Calculated properties

At the r²SCAN level, Pd2TaIn in P4/mmm shows a mean atoms-in-molecules (AIM) basin volume for Pd of 17.9 Å3, a mean atoms-in-molecules (AIM) basin volume for Ta of 14.8 Å3 and a mean atoms-in-molecules (AIM) basin volume for In of 16.3 Å3. According to r²SCAN+rVV10, Ba3Te2S in P-3m1 has a mean atoms-in-molecules (AIM) basin volume for Ba of 29.2 Å3, a mean atoms-in-molecules (AIM) basin volume for Te of 54.1 Å3 and a mean atoms-in-molecules (AIM) basin volume for S of 40.3 Å3. At the r²SCAN level, Ca4Ag5Si3 in Cm shows a mean atoms-in-molecules (AIM) basin volume for Ca of 14.1 Å3, a mean atoms-in-molecules (AIM) basin volume for Ag of 25.2 Å3 and a mean atoms-in-molecules (AIM) basin volume for Si of 24.0 Å3. According to r²SCAN, TaP3 in Imm2 has a mean atoms-in-molecules (AIM) basin volume for Ta of 12.9 Å3 and a mean atoms-in-molecules (AIM) basin volume for P of 17.0 Å3. At the r²SCAN level, Ba2Pt2Ga in C2/c shows a mean atoms-in-molecules (AIM) basin volume for Ba of 26.1 Å3, a mean atoms-in-molecules (AIM) basin volume for Pt of 27.6 Å3 and a mean atoms-in-molecules (AIM) basin volume for Ga of 21.5 Å3. According to r²SCAN, Mg2RhAu6 in C2/m has a mean atoms-in-molecules (AIM) basin volume for Mg of 5.5 Å3, a mean atoms-in-molecules (AIM) basin volume for Rh of 18.3 Å3 and a mean atoms-in-molecules (AIM) basin volume for Au of 20.4 Å3. According to r²SCAN, Y2RuAu in P4/mmm has a mean atoms-in-molecules (AIM) basin volume for Y of 14.9 Å3, a mean atoms-in-molecules (AIM) basin volume for Ru of 27.2 Å3 and a mean atoms-in-molecules (AIM) basin volume for Au of 27.8 Å3. At the r²SCAN level, Cu2ZnIn2S5 in Cm shows a mean atoms-in-molecules (AIM) basin volume for Cu of 14.2 Å3, a mean atoms-in-molecules (AIM) basin volume for Zn of 13.4 Å3, a mean atoms-in-molecules (AIM) basin volume for In of 18.7 Å3 and a mean atoms-in-molecules (AIM) basin volume for S of 25.9 Å3. At the r²SCAN+rVV10 level, Cs3LaBi2O6 in P-3m1 shows a mean atoms-in-molecules (AIM) basin volume for Cs of 34.2 Å3, a mean atoms-in-molecules (AIM) basin volume for La of 18.5 Å3, a mean atoms-in-molecules (AIM) basin volume for Bi of 30.2 Å3 and a mean atoms-in-molecules (AIM) basin volume for O of 16.7 Å3. According to r²SCAN, Cs2PoOF4 in Cmcm has a mean atoms-in-molecules (AIM) basin volume for Cs of 35.6 Å3, a mean atoms-in-molecules (AIM) basin volume for Po of 20.7 Å3, a mean atoms-in-molecules (AIM) basin volume for O of 19.6 Å3 and a mean atoms-in-molecules (AIM) basin volume for F of 17.5 Å3. According to r²SCAN+rVV10, Ag2Pb3Se4 in C2/m has a mean atoms-in-molecules (AIM) basin volume for Ag of 19.9 Å3, a mean atoms-in-molecules (AIM) basin volume for Pb of 25.0 Å3 and a mean atoms-in-molecules (AIM) basin volume for Se of 28.6 Å3. According to r²SCAN, TlCu2MnS4 in I-42m has a mean atoms-in-molecules (AIM) basin volume for Tl of 23.3 Å3, a mean atoms-in-molecules (AIM) basin volume for Cu of 13.6 Å3, a mean atoms-in-molecules (AIM) basin volume for Mn of 13.3 Å3 and a mean atoms-in-molecules (AIM) basin volume for S of 25.0 Å3. At the r²SCAN+U level, CuMgO2 in I4_1/amd shows a mean atoms-in-molecules (AIM) basin volume for Cu of 9.4 Å3, a mean atoms-in-molecules (AIM) basin volume for Mg of 4.5 Å3 and a mean atoms-in-molecules (AIM) basin volume for O of 12.4 Å3. At the r²SCAN level, WMoNiB2 in Imm2 shows a mean atoms-in-molecules (AIM) basin volume for W of 12.9 Å3, a mean atoms-in-molecules (AIM) basin volume for Mo of 12.2 Å3, a mean atoms-in-molecules (AIM) basin volume for Ni of 9.9 Å3 and a mean atoms-in-molecules (AIM) basin volume for B of 8.0 Å3. At the r²SCAN level, AcAlMoO6 in P312 shows a mean atoms-in-molecules (AIM) basin volume for Al of 3.2 Å3, a mean atoms-in-molecules (AIM) basin volume for Ac of 22.2 Å3, a mean atoms-in-molecules (AIM) basin volume for Mo of 8.4 Å3 and a mean atoms-in-molecules (AIM) basin volume for O of 14.3 Å3. At the r²SCAN level, Mg14InGa in P4/mmm shows a mean atoms-in-molecules (AIM) basin volume for Mg of 17.4 Å3, a mean atoms-in-molecules (AIM) basin volume for In of 57.4 Å3 and a mean atoms-in-molecules (AIM) basin volume for Ga of 50.6 Å3. At the r²SCAN level, Ba2Cu4BiSb3 in P-4m2 shows a mean atoms-in-molecules (AIM) basin volume for Ba of 26.3 Å3, a mean atoms-in-molecules (AIM) basin volume for Cu of 16.9 Å3, a mean atoms-in-molecules (AIM) basin volume for Bi of 29.5 Å3 and a mean atoms-in-molecules (AIM) basin volume for Sb of 30.5 Å3. At the r²SCAN+rVV10 level, CsRbGeBr4 in I4mm shows a mean atoms-in-molecules (AIM) basin volume for Cs of 39.4 Å3, a mean atoms-in-molecules (AIM) basin volume for Rb of 30.6 Å3, a mean atoms-in-molecules (AIM) basin volume for Ge of 16.7 Å3 and a mean atoms-in-molecules (AIM) basin volume for Br of 40.3 Å3. At the r²SCAN level, RbGa(HPO3)2 in P6_3mc shows a mean atoms-in-molecules (AIM) basin volume for Rb of 25.4 Å3, a mean atoms-in-molecules (AIM) basin volume for Ga of 6.7 Å3, a mean atoms-in-molecules (AIM) basin volume for H of 8.8 Å3, a mean atoms-in-molecules (AIM) basin volume for P of 3.6 Å3 and a mean atoms-in-molecules (AIM) basin volume for O of 15.3 Å3. At the r²SCAN level, Zr2Ta4Ga3C3 in C2/c shows a mean atoms-in-molecules (AIM) basin volume for Zr of 13.8 Å3, a mean atoms-in-molecules (AIM) basin volume for Ta of 14.0 Å3, a mean atoms-in-molecules (AIM) basin volume for Ga of 19.9 Å3 and a mean atoms-in-molecules (AIM) basin volume for C of 11.9 Å3. At the r²SCAN level, ZrCuGa in Imm2 shows a mean atoms-in-molecules (AIM) basin volume for Zr of 14.9 Å3, a mean atoms-in-molecules (AIM) basin volume for Cu of 16.1 Å3 and a mean atoms-in-molecules (AIM) basin volume for Ga of 18.1 Å3. According to r²SCAN, Ni5IrGe2 in Pbam has a mean atoms-in-molecules (AIM) basin volume for Ni of 10.6 Å3, a mean atoms-in-molecules (AIM) basin volume for Ir of 16.6 Å3 and a mean atoms-in-molecules (AIM) basin volume for Ge of 12.0 Å3. At the r²SCAN level, Zr2MnAl3 in R-3m shows a mean atoms-in-molecules (AIM) basin volume for Zr of 17.1 Å3, a mean atoms-in-molecules (AIM) basin volume for Mn of 19.0 Å3 and a mean atoms-in-molecules (AIM) basin volume for Al of 17.2 Å3. According to r²SCAN, Sc3MgN in C2/m has a mean atoms-in-molecules (AIM) basin volume for Sc of 17.2 Å3, a mean atoms-in-molecules (AIM) basin volume for Mg of 28.2 Å3 and a mean atoms-in-molecules (AIM) basin volume for N of 15.1 Å3.